DFT results

formula & space group & theory & computed band gap with SOC [eV] \\
\hline
Sr$_{2}$Au$_{4}$Zn$_{5}$ & Fmmm, no. 69 & r²SCAN & 0.00 \\
LaTe$_{2}$ & P4/nmm, no. 129 & HSE & 0.00 \\